linear response in r2SCAN run on orthorhombic CaPdSi3 (Cmm2) finished: λ = 0.52
linear response in PBEsol run on rhombohedral La4Th (R-3m) finished: λ = 1.87
linear response in PBEsol run on orthorhombic Sr4SnSi3 (Pmm2) finished: λ = 0.23
linear response in PBEsol run on Mo3B2 (P4/mbm) finished: λ = 0.62